| compound | space group | functional | result |
|---|---|---|---|
| Y₂O₂BrI | #99 | HSE06+D3(BJ) | conventional cell volume 125.2 Å³; number of atoms in the cell 6; volume per atom 20.86 Å³ |
| ordered HgSe₀.₂Te₀.₈ | #44 | vdW-DF-cx | cell volume V (20 atoms) 676.7 Å³ |
| Cd₄HgZnTe₆ | #156 | PET-OMat-S (machine-learned potential) | conventional cell volume (Z = 1) 423.8 Å³; volume per atom 35.31 Å³ |
| La3Au4Al4 | Immm | r2SCAN | unit-cell volume (Z = 2) 505.8 Å³ |
| EuAlSi | #187 | r2SCAN | cell volume 68.46 Å³; number of formula units Z 1 |
| Mo₂FeTe₄ | #2 | PET-OMat-S (machine-learned potential) | cell volume 348.2 Å³; number of formula units Z 2; volume per atom 24.87 Å³ |
| Al₂CTe | #33 | r2SCANh | unit cell volume (16 atoms) 297.3 Å³ |
| CaAgGe | #194 | PBEsol | volume of the conventional unit cell 125.8 Å³; number of formula units Z 2 |
| CdZnSe₂ | #160 | Stillinger-Weber (force field) | cell volume (hexagonal axes) 300.9 Å³; number of formula units Z 3; volume per atom 25.07 Å³ |
| GaBNAs | #35 | rev-vdW-DF2 | unit cell volume (Z = 2) 142.9 Å³ |
| Cs₂PtBr₆ | #225 | PBE | unit cell volume (36 atoms) 1351 Å³; volume per atom 37.52 Å³ |
| ordered Ge₀.₅Si₀.₅O₂ | #65 | PBEsol | unit-cell volume 104.6 Å³; number of atoms in the cell 12 |
| C₁₂N₂Br₂F₈ | #14 | r2SCAN+rVV10 | unit cell volume (48 atoms) 623.5 Å³ |
| LiCrS2 | P-3m1 | r2SCAN | conventional cell volume 63.00 Å³; number of formula units Z 1 |
| YNiGa₂Al₄ | #123 | r2SCAN | volume of the unit cell 137.3 Å³; number of atoms in the cell 8 |
| Ti₂Nb₂VFe | #12 | HSE06 | unit cell volume 189.9 Å³; number of formula units Z 2 |
| Fe₂PtAl₃ | #123 | r2SCAN | unit-cell volume 73.98 Å³; number of atoms in the cell 6; volume per atom 12.33 Å³ |
| ordered Sc₀.₂₅Al₀.₇₅N | #38 | LAK | conventional cell volume (16 atoms) 185.2 Å³ |
| LaMgAg | P-62m | r2SCAN | cell volume 237.0 Å³; number of atoms in the cell 9; volume per atom 26.33 Å³ |
| VNbSi₄ | #12 | SevenNet-0 (machine-learned potential) | cell volume (12 atoms) 167.0 Å³; volume per atom 13.91 Å³ |
| NaAg₂PS₄ | #112 | LDA | unit cell volume (Z = 2) 336.7 Å³ |
| Pd | - | PET-OMat-S (machine-learned potential) | cell volume 61.31 Å³; number of atoms in the cell 4 |
| TiTaAl₂ | #47 | SevenNet-l3i5 (machine-learned potential) | cell volume V 66.09 Å³; number of formula units Z 1 |
| Ca2InNbO6 | P21/c | PBEsol | unit cell volume 247.4 Å³; number of atoms in the cell 20 |
| TaIr₃Al₂ | #194 | PBEsol | unit cell volume 177.5 Å³; number of atoms in the cell 12; volume per atom 14.79 Å³ |
| Ca3Ag3Zn | C2/m | r2SCAN | cell volume V (Z = 4) 698.3 Å³; volume per atom 24.94 Å³ |
| B₃AlNAsP₂ | #6 | HSE06 | volume of the unit cell 96.87 Å³; number of formula units Z 1 |
| TaCuGa₂ | #123 | r2SCAN | conventional cell volume (4 atoms) 58.20 Å³; volume per atom 14.55 Å³ |
| 1T-ZrTe₂ | - | rev-vdW-DF2 | cell volume (Z = 1) 89.46 Å³; volume per atom 29.82 Å³ |
| PbGeAs₂ | #122 | r2SCAN | unit-cell volume 425.0 Å³; number of formula units Z 4; volume per atom 26.56 Å³ |
| Cu₂Ga₂STe₃ | #5 | PET-MAD-S 1.6 (machine-learned potential) | unit cell volume (16 atoms) 399.3 Å³ |
| Y2Rh4GaGe3 | P-4m2 | r2SCAN | cell volume (Z = 1) 175.1 Å³ |